DFT results

| formula | symmetry | method | highest polar longitudinal optical phonon frequency [cm-1] |
|---|---|---|---|
| half-Heusler ScPdSb | - | DFT-r2SCAN | 230 |
| NaVO2F2 | P21 | DFT-r2SCAN | 1095 |
| BaGeOF4 | Pbcm, No. 57 | DFT-r2SCAN | 852 |
| ScAlO3 perovskite | Pnma | DFT-r2SCAN | 811 |
| Ca2SnVO6 | P2_1/c, No. 14 | r2SCAN+U and HSE06 | 771 |
| SrCaSn2O6 | Pmc2_1, No. 26 | DFT-r2SCAN | 735 |
| Sn3TeS8 | R-3m, No. 166 | r2SCAN and r2SCAN+rVV10 | 351 |
| ordered Mg0.75Zn0.25Se | P-43m, No. 215 | r2SCAN and r2SCAN+rVV10 | 343 |
| trigonal K3NaCr2O8 | - | DFT-r2SCAN | 1030 |
| Li2SrSnS4 | I-42m, No. 121 | DFT-r2SCAN | 425 |
| MnSeO3 | P21/c | r2SCAN+U and HSE06 | 851 |
| SrPtF6 | P-31c, No. 163 | DFT-r2SCAN | 635 |